* CdPbBr6 (R-3): BEEF-vdW volume of the conventional unit cell (hexagonal axes) 821.5 Å³, number of formula units Z 3
* CsTlSO4 (P-3m1): r2SCAN+rVV10 volume of the conventional unit cell 258.4 Å³, number of formula units Z 2